Computed values

hexagonal TiNiC in P-62m; r2SCAN meta-GGA; conventional cell volume (Z = 3) 86.67 Å³; volume per atom 9.630 Å³
orthorhombic ordered Zr0.5Ti0.5Si2 in Amm2; PET-OMat-S (machine-learned potential); conventional cell volume 187.3 Å³; number of atoms in the cell 12
monoclinic Ni4Au2Sn7 in C2/m; MACE-MPA-0 (machine-learned potential); conventional cell volume 520.3 Å³; number of formula units Z 2
tetragonal HfZrMoZn in P4mm; HSE06 hybrid DFT; conventional cell volume 74.39 Å³; number of formula units Z 1; volume per atom 18.60 Å³
tetragonal SrAg2Bi2 in P4/nmm; r2SCAN meta-GGA; conventional cell volume 284.1 Å³; number of atoms in the cell 10; volume per atom 28.41 Å³
tetragonal Rb4F2BrCl in P4/m; GGA-PBE; conventional cell volume (Z = 1) 245.5 Å³; volume per atom 30.68 Å³
cubic CsSrGaH6 in F-43m; r2SCAN+rVV10; conventional cell volume 594.4 Å³; number of formula units Z 4; volume per atom 16.51 Å³
orthorhombic Rb2Li3InS4 in Pmc21; r2SCAN meta-GGA; conventional cell volume (Z = 4) 919.6 Å³; volume per atom 22.99 Å³
NbMo in Fd-3m; PET-OMAD-S (machine-learned potential); conventional cell volume 260.5 Å³; number of atoms in the cell 16
orthorhombic CuHg2GaSe4 in Aem2; r2SCAN meta-GGA; conventional cell volume 813.4 Å³; number of formula units Z 4; volume per atom 25.42 Å³
monoclinic ordered As2Se1.5Te1.5 in Cm; PET-OMat-S+D3(BJ) (machine-learned potential); conventional cell volume (20 atoms) 500.8 Å³
Cd3Se2Te in P3m1; PET-OMat-S (machine-learned potential); conventional cell volume 191.9 Å³; number of formula units Z 1